crystal & space group & functional & magnetic moment per formula unit [μB] \\
\hline
KNaB2C2N2H6 & P-3m1 & DFT-HSE06 & 0.00 \\